Calculations on Cs2Ca(TeO3)2 (R-3m) with DFT (r2SCAN) yield a quadrupole coupling size (Ca) of 0.972 MHz, a highest NQR line (Ca) of 0.208 MHz, a field gradient Vzz (Te) of -38.6 ×10²¹ V/m², a field gradient's asymmetry (Te) of 0.00, a field gradient Vzz (O) of 10.2 ×10²¹ V/m² and a field gradient's asymmetry (O) of 0.11.
With DFT (r2SCAN), we obtain for InPt<sub>6</sub>Ge (P4/mmm) a quadrupole coupling size (Ge) of 5.68 MHz and a highest NQR line (Ge) of 0.946 MHz.